DFT results

Nb4Si [P4/nbm]
functional: PET-MAD, harmonic, at constant volume, on a structure that the potential relaxed and DFT didn't
harmonic vibrational heat capacity at T = 298 K using a machine-learning force field (MLFF): 115.0 J/(mol K)

Sr3SnOS4 [Pca2_1]
functional: PET-MAD, harmonic, at constant volume, on a structure that the potential relaxed and DFT didn't
harmonic vibrational heat capacity at T = 298 K using a machine-learning force field (MLFF): 205.2 J/(mol K)

Y2ZrN2S2 [Pnma]
functional: PET-MAD, harmonic, at constant volume, on a structure that the potential relaxed and DFT didn't
harmonic vibrational heat capacity at T = 298 K using a machine-learning force field (MLFF): 144.9 J/(mol K)

BaLaMnF7 [P2_1/c]
functional: PET-OMat, harmonic, at constant volume, on a structure that the potential relaxed and DFT didn't
harmonic vibrational heat capacity at T = 298 K using a machine-learning force field (MLFF): 226 J/(mol K)